When LaScIn4 (P6/mmm, #191) is calculated with SevenNet-0 (machine-learned potential), the unit cell volume (6 atoms) is 153.9 Å³ and the volume per atom is 25.66 Å³. When NaLi2BiCl6 (R3) is calculated with r²SCAN, the cell volume V (hexagonal axes) is 707.5 Å³ and the number of atoms in the cell is 30. We ran HSE06+D3 on perchloronaphthalene (C10Cl8) (P21/c, #14) and found that its cell volume is 696.1 Å³ and its number of formula units Z is 2. We ran r2SCAN+rVV10 on KH4ClF4 (R3, #146) and found that its cell volume (hexagonal axes) is 444.0 Å³ and its number of atoms in the cell is 30. When MgZnSe2 (R-3m) is calculated with PBE, the unit cell volume (hexagonal axes, 12 atoms) is 241.9 Å³. When TaNF (P3m1, #156) is calculated with rev-vdW-DF2, the volume of the conventional unit cell is 40.10 Å³ and the number of formula units Z is 1. When LiRuS3 (R-3, #148) is calculated with PBEsol, the cell volume (hexagonal axes) is 496.2 Å³, the number of formula units Z is 6 and the volume per atom is 16.54 Å³. We ran r²SCAN on Ba4PbSn5O15 (P4/mmm, #123) and found that its unit-cell volume is 350.8 Å³ and its number of atoms in the cell is 25. We ran r²SCAN on Ni7GeAs2 (I4/mmm) and found that its unit cell volume is 246.2 Å³ and its number of formula units Z is 2. We ran r²SCAN on DyBe13 (Fm-3c, #226) and found that its unit-cell volume (Z = 8) is 1054 Å³. We ran PBEsol on Ti2Ni (Fmmm, #69) (remark: doubtful: it relaxed to a cell whose proportions differ from the given one's by over 8%) and found that its conventional cell volume is 169.4 Å³ and its number of atoms in the cell is 12. When In3Cr4F12 (R-3m, #166) is calculated with r2SCAN+U, the volume of the conventional unit cell (hexagonal axes) is 850.4 Å³ and the number of atoms in the cell is 57. When ScGa3P4 (P-43m, #215) is calculated with HSE06, the cell volume (Z = 1) is 175.2 Å³ and the volume per atom is 21.90 Å³. We ran r²SCAN on molybdic oxide (MoO3) (P4/nmm, #129) and found that its volume of the unit cell is 113.7 Å³ and its number of atoms in the cell is 8. We ran PET-MAD-S 1.6 (machine-learned potential) on ordered Sn0.5Ge1.5HfN4 (Pm, #6) and found that its volume of the conventional unit cell (14 atoms) is 202.8 Å³ and its volume per atom is 14.48 Å³. We ran rev-vdW-DF2 on Hf2Mo3Pt (R-3m, #166) and found that its unit cell volume (hexagonal axes, Z = 3) is 316.9 Å³ and its volume per atom is 17.61 Å³.